Calculated properties

1. CuAuZnGeSe4 (I-4): DFT-PBEsol lowest zone-center optical phonon frequency (negative if imaginary) 23.77 cm⁻¹
2. monoclinic Sr3Ti2VO9(110) slab (C2/m), terminated by half a layer of O over SrTiO, from the bulk band edges: hybrid DFT (HSE06) valence band maximum below the vacuum level 6.55 eV